Simulation summary

Formula; Symmetry; System; Theory; Remark; Change in net spin moment caused by a single vacancy [μ_B]
Y₅Si₄; P2₁/c; neutral vacant Y site (Va_Y); r²SCAN; -; 1.54
In₄ZnP₄S; R3m; neutral vacant S site (Va_S); r2SCAN+rVV10; -; 0.00
In₆Ba₄O₁₃; Iba2; neutral vacant O site (Va_O); r²SCAN; -; 0.00
Ca3Sc9O16; Pm; neutral O vacancy; r²SCAN; -; 0.99
Nb₄₂Hf₇Ge₂₃; Pm; neutral vacant Nb site (Va_Nb); r²SCAN; -; 0.00
SnCu₂TeS₂; Imm2; neutral vacant Cu site (Va_Cu); r²SCAN; -; 0.00
La2SiO5; P21/c; neutral La vacancy; r²SCAN; -; 1
Zn₅SeS₄; I4̄; neutral vacant Zn site (Va_Zn); r2SCAN+rVV10; -; 0.94
trirutile-type Al₂TeO₆; -; neutral vacant O site (Va_O); r²SCAN; -; 0.00
Nd2Ir2O7; Fd-3m; neutral O vacancy; r²SCAN; 4f moments left out; 0.62
GaPt₂Se₆; C2/m; neutral vacant Se site (Va_Se); r2SCAN+D4; -; 0.00
Ga₄ZnAs₄Te; I4̄; neutral vacant Zn site (Va_Zn); r²SCAN; -; 0.00
Ru₈Ag₈O₂₇; C222; neutral vacant O site (Va_O); r²SCAN; -; 0.00
BeLa₂BaO₅; P2₁/c; neutral vacant La site (Va_La); r²SCAN; -; 0.00
ZrCuTlS₃; Cmcm; neutral vacant Cu site (Va_Cu); r²SCAN; -; 0.00